Computed values

## Cr2MnZnF8 (space group C2/m)
PBEsol results
remark: not the ground state
largest on-site spin moment: 4.295 μ_B

## Fe3NiSb4 (space group P2/m)
r2SCAN results
smallest iron–iron separation d_min: 2.55 Å
first-neighbor distance r(Fe–Ni): 2.55 Å
first-neighbor distance r(Ni–Sb): 2.64 Å
first-neighbor distance r(Fe–Sb): 2.66 Å